{"formula": "CaZnIn₂N₂", "sg": "Imma, #74", "xc": "PBEsol", "unit cell volume [Å³]": 395.6, "number of formula units Z": 4, "volume per atom [Å³]": 16.48}
{"formula": "LiYF4", "sg": "I41/a", "xc": "PBE", "unit cell volume [Å³]": 296.2, "number of formula units Z": 4}
{"formula": "CaPb₂", "sg": "R-3m, #166", "xc": "LAK", "unit cell volume (hexagonal axes, Z = 3) [Å³]": 330.1}
{"formula": "Ca₂Pt₂Ag", "sg": "Immm, #71", "xc": "r2SCAN", "unit cell volume (10 atoms) [Å³]": 215.7}